First-principles data

Li2Ir (P6/mmm) | DFT-PBEsol | unit cell volume 39.00 Å³ | number of formula units Z 1 | volume per atom 13.00 Å³
Mg (Im-3m) | r²SCAN+D3(BJ) | unit-cell volume 44.00 Å³ | number of atoms in the cell 2